Within r2SCAN meta-GGA, HfNiRh2 (P4/mmm) is found to have a formation energy of -0.7 eV/atom.
Within r²SCAN+U, RbKMnF₆ (F-43m) is found to have an effective density of valence states at 300 K of 3.2e+21 per cm³, a distance to the next valence band of its spin of 0.00 eV and a distance to the valence top of the other spin of 0.26 eV.
Within r²SCAN+rVV10, C₁₀H₁₀Br₂Cu₂N₂ (P-1) is found to have an energy above hull of 198 meV/atom, a cohesive energy of 4.77 eV/atom and a density of 2.69 g/cm³.
Pd₇SnSb₂Te₂ (I4/mmm) was studied in HSE06 hybrid DFT, where its theoretical band gap with spin-orbit coupling equals 0.00 eV.
A dilute Mn solute in TaW7 (P4/mmm) was studied in r2SCAN meta-GGA (remark: it replaces Ta), where its heat of solution at saturation equals 0.82 eV, its change of volume equals -3.9 Å³ per solute atom and its solute moment equals 3.1 μB.
In₃Ga₃N₃PAs₂ (P1) was studied in r2SCAN meta-GGA, where its longest distance from N to its first shell of neighbours equals 2.399 Å.
Within r2SCAN meta-GGA, LaAgHg (P-6m2) is found to have a field gradient Vzz (La) of 9.76 ×10²¹ V/m², a field gradient's asymmetry (La) of 0.00, a quadrupole coupling size (La) of 48.6 MHz, a highest NQR line (La) of 10.4 MHz, a field gradient Vzz (Ag) of 15.2 ×10²¹ V/m² and a field gradient's asymmetry (Ag) of 0.00.
Li₄NbO₄ (I4/m) was studied in r2SCAN meta-GGA, where its width of hyperbolic range equals 3.04 eV and its mean interband ε2 from 800 to 2500 nm equals 0.00.
Within r²SCAN+U+rVV10, VHI₄ (C2/c) is found to have a quadrupole coupling size (H) of 0.029 MHz and a highest NQR line (H) of 0.022 MHz.
Ca₂Au₂Ga (C2/m) was studied in r2SCAN meta-GGA, where its reflectance (450 nm) equals 52 %, its reflectance (550 nm) equals 59 %, its reflectance (633 nm) equals 63 % and its reflectance (650 nm) equals 63 %.
Within r2SCAN meta-GGA, a dilute V impurity in fluorite-type nickel disilicide (remark: it replaces Si) is found to have a heat of solution at saturation of 1.02 eV, a change of volume of 0.9 Å³ per solute atom and a solute moment of 1.6 μB.
PtAu₂F₈ (P2₁/c) was studied in r2SCAN meta-GGA, where its other spins edge below the valence band top equals 0.24 eV and its other spins edge above the conduction band bottom equals 1.00 eV.
Cs₂OSeCl₄ (Cmcm) was studied in r²SCAN with spin–orbit coupling, where its valence spin splitting equals 0.00 meV, its valence spin splitting coefficient α equals 0.00 eV Å, its conduction spin splitting equals 0.00 meV and its conduction spin splitting coefficient α equals 0.00 eV Å.
La₃Bi₆SbAs₂ (C2/m) (biaxially strained by -0.5% in the (010) plane) was studied in HISS+SOC, where its density of states within about 0.4 eV of the Fermi level equals 0.496 states/eV per atom.
Gd₂NBr₃ (P-1) (600 K) was studied in r²SCAN+rVV10, where its median speed (heat carriers along the worst direction) equals 1.2 km/s and its median lifetime (heat carriers along the worst direction) equals 3.1 ps.
Ca₃PtIn₅ (P-62m) was studied in r2SCAN meta-GGA, where its states at the Fermi level equals 0.37 per eV per atom.